{"compound": "tetragonal Hf4TiZn5", "space_group": "P4/mmm", "method": "PBEsol+DMFT", "electronic heat capacity coefficient γ [mJ/(mol K²)]": 6.53}
{"compound": "rhombohedral Nb4Sn2V(10-11) surface", "space_group": "R-3m", "system": "8.0 Å thick", "method": "PBEsol+DMFT", "electronic heat capacity coefficient γ [mJ/(mol K²)]": 25.368}
{"compound": "Mn2FeCoAs8", "space_group": "C2/m", "method": "PBEsol+DMFT", "electronic heat capacity coefficient γ [mJ/(mol K²)]": 62.99}
{"compound": "cubic PdTi3", "space_group": "Pm-3n", "method": "PBEsol+DMFT", "electronic heat capacity coefficient γ [mJ/(mol K²)]": 20.844}
{"compound": "Co3InN", "space_group": "Pm-3m", "method": "PBEsol+DMFT", "electronic heat capacity coefficient γ [mJ/(mol K²)]": 35.830}
{"compound": "hexagonal B2Co3Y", "space_group": "P6/mmm", "method": "PBEsol+DMFT", "electronic heat capacity coefficient γ [mJ/(mol K²)]": 9.102, "observed": "Sommerfeld coefficient 13.92 mJ/(mol K²) (specific heat)"}
{"compound": "tetragonal AlCo2Ti", "space_group": "P4/mmm", "method": "PBEsol+DMFT", "electronic heat capacity coefficient γ [mJ/(mol K²)]": 15.100}
{"compound": "orthorhombic AgAl2Ni6", "space_group": "Fmmm", "system": "lattice fixed to that of Pd6AgAl2", "method": "PBEsol+DMFT", "electronic heat capacity coefficient γ [mJ/(mol K²)]": 40.716}